Calculated properties

PET-OMat-S (machine-learned potential) run on Ni-In-Sn compound Ni5In3Sn2 in Cmcm, No. 63 finished: conventional cell volume (40 atoms) = 655.7 Å³
PBE run on Al2AsSb in P3m1 finished: unit-cell volume = 106.9 Å³, number of formula units Z = 1